DFT results

Within r²SCAN, calcium copper nickel nitride (Ca₂CuNiN₂) in Pmmm is found to have a cell volume V of 89.22 Å³ and a number of formula units Z of 1.
Within OFR2, cobalt silicide (CoSi₂) in I4/mcm is found to have a cell volume of 142.1 Å³, a number of atoms in the cell of 12 and a volume per atom of 11.85 Å³.
CsMn2Se3 in Cmcm was studied in r2SCAN+rVV10, where its volume of the conventional unit cell equals 684.5 Å³ and its number of atoms in the cell equals 24.
Within r2SCAN+rVV10, the Li-Hg-Bi compound Li₄HgBi₃ in P4/mmm is found to have a unit cell volume (8 atoms) of 175.2 Å³.
the Mg-Ni-Rh compound Mg₄NiRh in P2/m was studied in PBEsol, where its unit cell volume equals 100.2 Å³ and its number of formula units Z equals 1.
Within HSE06, FrRbK2OBr2 in I4mm is found to have a volume of the conventional unit cell (Z = 2) of 504.6 Å³.
Within PBEsol, scandium thallium selenide (ScTlSe₂) in R-3m is found to have a unit cell volume (hexagonal axes, Z = 3) of 299.5 Å³ and a volume per atom of 24.96 Å³.
Within PBEsol, YCl3 in C2/m is found to have a cell volume V of 521.6 Å³ and a number of atoms in the cell of 16.
Within SG4, Cu₂HgGeS₂Te₂ in Fmm2 is found to have a cell volume V of 750.6 Å³ and a number of atoms in the cell of 32.
strontium magnesium hydride (Sr₂MgH₆) in P-3m1 was studied in r²SCAN, where its cell volume V equals 108.5 Å³ and its number of formula units Z equals 1.
Within r²SCAN, the Mg-Ag-Ga compound MgAg₈Ga₄ in C2/m is found to have a volume of the conventional unit cell of 442.0 Å³, a number of formula units Z of 2 and a volume per atom of 17.00 Å³.
La4GaSb in C2/c was studied in MACE-MPA-0 (machine-learned potential), where its cell volume equals 747.1 Å³ and its number of atoms in the cell equals 24.